DFT results

r2SCAN meta-GGA run on Ni6Zr5Mg4 (Amm2) finished: total magnetic moment = 0.00 μB/formula unit
r2SCAN+rVV10 run on CaSn4Te5 (I4/m) finished: total magnetic moment = 0.00 μB/formula unit